Computed values

r²SCAN+rVV10 predicts that Na₃PbCl₆ (R3̄) has an enthalpy of formation of -1.69 eV per atom.
hybrid DFT (HSE06) gives interstitial Ti in glassy AlN (mean of the individual site values) (remark: this method missed its lab check in oxides; a learned potential made the glass; only 3 of 6 sites gave a value) an unrelaxed charge transition level from E_VBM, +2 → +1 in the +2 geometry of 2.91 eV, an Ec − E_vert(+2→+1) of 0.56 eV, an unrelaxed charge transition level from E_VBM, +1 → 0 in the +1 geometry of 3.31 eV and an Ec − E_vert(+1→0) of 0.12 eV.
DFT (r2SCAN) gives HfAgZn₁₁ (C2/m) an elastic stiffness constant C11 of 158 GPa, an elastic stiffness constant C12 of 74.6 GPa, an elastic stiffness constant C13 of 77.7 GPa, an elastic stiffness constant C22 of 177 GPa, an elastic stiffness constant C23 of 84.4 GPa and an elastic stiffness constant C33 of 173 GPa.
a learned potential gives amorphous Ge29Ga6Te65 a density ρ of 5.300 g cm⁻³, a number density n of 29.504 atoms/nm³ and a mean coordination number (MCN) of 2.845.
DFT (r2SCAN) predicts that VFe₂Rh₃ (Cmmm) has a ρλ product along the least favorable axis of 15.0 ×10⁻¹⁶ Ω m² and a current spin polarization of 19 %.
r²SCAN+rVV10 predicts that PtF₅ (C2/c) has a pressure derivative of the band gap of -26.5 meV/GPa, a calculated slope of Eg versus the natural logarithm of volume of 0.64 eV, a calculated derivative of the smallest direct gap with respect to ln V of 0.64 eV, a d ln M/d ln V of 0.24 and a bulk modulus of 24.1 GPa.
DFT (r2SCAN) gives VPd6Cu (P4/mmm) an EFG tensor eigenvalue Vzz for V of 0.66 ×10²¹ V/m², a V quadrupolar asymmetry parameter ηQ of 0.00, a modulus of the vanadium nuclear quadrupole coupling e²Qq/h of 0.827 MHz, a highest pure quadrupole resonance frequency of vanadium of 0.177 MHz, an EFG tensor eigenvalue Vzz for Cu of 0.64 ×10²¹ V/m² and a Cu quadrupolar asymmetry parameter ηQ of 0.00.
r²SCAN + spin-orbit coupling gives Ti₂CoNiRh₂Al₂ (P4̄m2) a magnetocrystalline anisotropy coefficient of 0.056 MJ/m³ and a magnetocrystalline anisotropy energy of 0.037 meV per magnetic atom.